Calculated properties

At the DFT (r2SCAN) level, GaZn7La2 [P-4m2, no. 115] shows a plasma frequency ωp of 4.41 eV, an rms band velocity at the Fermi level of 5.09 ×10⁵ m/s, a ρλ of 14.0 ×10⁻¹⁶ Ω m², a minimum plasma energy ħω_p of 3.44 eV, a maximum Drude plasma frequency of 4.82 eV and a ρλ product along the best axis of 12.0 ×10⁻¹⁶ Ω m².
According to DFT (r2SCAN), Ti6PtBi [Pm-3] has a plasma frequency ωp of 1.89 eV, an rms band velocity at the Fermi level of 1.88 ×10⁵ m/s and a ρλ of 29.4 ×10⁻¹⁶ Ω m².
At the DFT (r2SCAN) level, YPdZnIn [F-43m] shows a plasma frequency ωp of 5.11 eV, an rms band velocity at the Fermi level of 7.28 ×10⁵ m/s and a ρλ of 14.3 ×10⁻¹⁶ Ω m².
At the DFT (r2SCAN) level, Pd3Pt3Al2 [Pmmm] shows a plasma frequency ωp of 4.84 eV, an rms band velocity at the Fermi level of 3.97 ×10⁵ m/s, a ρλ of 9.35 ×10⁻¹⁶ Ω m², a minimum plasma energy ħω_p of 4.56 eV, a maximum Drude plasma frequency of 5.08 eV and a ρλ product along the best axis of 8.79 ×10⁻¹⁶ Ω m².
According to DFT (r2SCAN), Au6MgSb [P4/mmm, no. 123] has a plasma frequency ωp of 5.59 eV, an rms band velocity at the Fermi level of 8.31 ×10⁵ m/s, a ρλ of 14.0 ×10⁻¹⁶ Ω m², a minimum plasma energy ħω_p of 5.03 eV, a maximum Drude plasma frequency of 5.85 eV and a ρλ product along the best axis of 12.9 ×10⁻¹⁶ Ω m².
According to DFT (r2SCAN), ordered Hf0.5Ti0.5Ru [P4/mmm, no. 123] has a plasma frequency ωp of 4.28 eV, an rms band velocity at the Fermi level of 7.28 ×10⁵ m/s, a ρλ of 20.2 ×10⁻¹⁶ Ω m², a minimum plasma energy ħω_p of 4.23 eV, a maximum Drude plasma frequency of 4.30 eV and a ρλ product along the best axis of 20.1 ×10⁻¹⁶ Ω m².
According to r2SCAN+rVV10, BiSn2Ca2 [P4/mbm, no. 127] has a plasma frequency ωp of 3.60 eV, an rms band velocity at the Fermi level of 7.90 ×10⁵ m/s, a ρλ of 31.1 ×10⁻¹⁶ Ω m², a minimum plasma energy ħω_p of 3.35 eV, a maximum Drude plasma frequency of 4.06 eV and a ρλ product along the best axis of 22.2 ×10⁻¹⁶ Ω m².
At the DFT (r2SCAN) level, Au3SrBa2 [P-3m1, no. 164] shows a plasma frequency ωp of 3.94 eV, an rms band velocity at the Fermi level of 4.99 ×10⁵ m/s, a ρλ of 16.7 ×10⁻¹⁶ Ω m², a minimum plasma energy ħω_p of 3.81 eV, a maximum Drude plasma frequency of 4.01 eV and a ρλ product along the best axis of 16.0 ×10⁻¹⁶ Ω m².
According to DFT (r2SCAN), ordered BaMg0.5Zn1.5 [Cmcm, no. 63] has a plasma frequency ωp of 2.78 eV, an rms band velocity at the Fermi level of 3.99 ×10⁵ m/s, a ρλ of 27.9 ×10⁻¹⁶ Ω m², a minimum plasma energy ħω_p of 1.40 eV, a maximum Drude plasma frequency of 3.61 eV and a ρλ product along the best axis of 17.6 ×10⁻¹⁶ Ω m².
According to DFT (r2SCAN), LaAu3In4 [P4/mmm] has a plasma frequency ωp of 5.39 eV, an rms band velocity at the Fermi level of 7.88 ×10⁵ m/s, a ρλ of 14.1 ×10⁻¹⁶ Ω m², a minimum plasma energy ħω_p of 3.69 eV, a maximum Drude plasma frequency of 6.06 eV and a ρλ product along the best axis of 11.2 ×10⁻¹⁶ Ω m².
According to DFT (r2SCAN), AgS [Cmcm, no. 63] has a plasma frequency ωp of 3.08 eV, an rms band velocity at the Fermi level of 5.04 ×10⁵ m/s, a ρλ of 26.7 ×10⁻¹⁶ Ω m², a minimum plasma energy ħω_p of 0.90 eV, a maximum Drude plasma frequency of 3.75 eV and a ρλ product along the best axis of 17.9 ×10⁻¹⁶ Ω m².
At the DFT (r2SCAN) level, Cu5Au2Zn [I4/mmm] shows a plasma frequency ωp of 8.10 eV, an rms band velocity at the Fermi level of 10.9 ×10⁵ m/s, a ρλ of 8.32 ×10⁻¹⁶ Ω m², a minimum plasma energy ħω_p of 7.61 eV, a maximum Drude plasma frequency of 8.33 eV and a ρλ product along the best axis of 7.82 ×10⁻¹⁶ Ω m².
According to DFT (r2SCAN), SnPd6Mo [P4/mmm, no. 123] has a plasma frequency ωp of 3.52 eV, an rms band velocity at the Fermi level of 3.71 ×10⁵ m/s, a ρλ of 16.2 ×10⁻¹⁶ Ω m², a minimum plasma energy ħω_p of 3.38 eV, a maximum Drude plasma frequency of 3.60 eV and a ρλ product along the best axis of 15.3 ×10⁻¹⁶ Ω m².
At the DFT (r2SCAN) level, Sc4In3Ga [P4/mmm] shows a plasma frequency ωp of 3.58 eV, an rms band velocity at the Fermi level of 4.32 ×10⁵ m/s, a ρλ of 18.1 ×10⁻¹⁶ Ω m², a minimum plasma energy ħω_p of 3.18 eV, a maximum Drude plasma frequency of 3.76 eV and a ρλ product along the best axis of 16.2 ×10⁻¹⁶ Ω m².
According to DFT (r2SCAN), LaHf2Sn [Cmcm] has a plasma frequency ωp of 1.67 eV, an rms band velocity at the Fermi level of 2.33 ×10⁵ m/s, a ρλ of 46.3 ×10⁻¹⁶ Ω m², a minimum plasma energy ħω_p of 1.02 eV, a maximum Drude plasma frequency of 1.92 eV and a ρλ product along the best axis of 34.6 ×10⁻¹⁶ Ω m².
At the DFT (r2SCAN) level, AlCu3Sr2Ge4 [P-4m2, no. 115] shows a plasma frequency ωp of 4.41 eV, an rms band velocity at the Fermi level of 6.84 ×10⁵ m/s, a ρλ of 18.7 ×10⁻¹⁶ Ω m², a minimum plasma energy ħω_p of 2.36 eV, a maximum Drude plasma frequency of 5.14 eV and a ρλ product along the best axis of 14.3 ×10⁻¹⁶ Ω m².